Calculated properties

Compound & Space group & Case & Theory & Remark & Formation energy [eV] \\
\hline
KAgSe & P4/nmm & neutral K vacancy, 24-atom cell, from the pure elements & optB88-vdW & doubtful: it includes the strain energy of another functional's geometry & 2.43 \\
ZrCo$_3$B$_2$ & R$\bar{3}$m, no. 166 & neutral Zr monovacancy, lattice site 3a (0 0 0), μ_Zr at the Zr-rich limit & r2SCAN & - & 4.02 \\
YPd$_7$Si$_2$ & I4/mmm, no. 139 & neutral Si monovacancy, vs. pure elements, 30 atoms/cell & r2SCAN & - & 2.68 \\
SrMg$_2$Ti$_2$O$_7$ & Imm2, no. 44 & neutral antisite Mg on the Ti sublattice, vs. pure elements, 24 atoms/cell & HSE06 & doubtful: it includes the strain energy of another functional's geometry & 6.98 \\
ScCu$_2$Si$_2$ & I4/mmm, no. 139 & neutral Sc monovacancy, vs. pure elements, 25 atoms/cell & PET-OMat-S (machine-learned potential) & - & 3.50 \\
AgMo6S8 & R-3 & neutral Ag vacancy, Ag-rich & r2SCAN & - & 0.29 \\
InSbCl$_6$ & P312, no. 149 & neutral He interstitial defect, vs. pure elements, 24 atoms/cell & MACE-MPA-0+D3(BJ) (machine-learned potential) & - & 0.03 \\
TiMnTe4 & P-3m1 & neutral Mn vacancy, 24-atom cell, from the pure elements & rVV10 & - & 1.52 \\
Hf$_2$Zr$_2$S$_3$Se$_5$ & P1, no. 1 & neutral Zr self-interstitial, vs. pure elements, 48 atoms/cell & r2SCAN+D3(BJ) & - & -1.80 \\
LaCrSe$_3$ & Pnma, no. 62 & neutral La monovacancy, under lanthanum-rich conditions & r2SCAN & - & 5.91 \\
Ti2Ru3RhAl2 & Pmm2 & neutral Ti-on-Ru antisite (next to 2 Al and 6 Ti), 32-atom cell, from the pure elements & r2SCAN+rVV10 & - & 1.80 \\
KAgRuF$_6$ & P312, no. 149 & neutral K self-interstitial, vs. pure elements, 27 atoms/cell & r2SCAN & - & -3.08 \\